DFT results

When Cs2LiGaF6 [P-3m1] is calculated with derived from r2SCAN and from the RPA on formation and cohesion (on r2SCAN's orbitals), the ΔE_f(RPA) − ΔE_f(DFT) is 0.04 eV atom⁻¹.